- Ba2Rh2Zn [C2/c]: r2SCAN meta-GGA (remark: doubtful) ΔE relative to R3̄m 24.24 meV/atom
- Sn₂PbSrO₆ [R3, #146], +1.6% uniaxial strain along [0001]: r2SCAN meta-GGA energy difference ΔE with respect to the unstrained lattice 0.765 meV/atom, uniaxial normal stress (compression negative) 1.003 GPa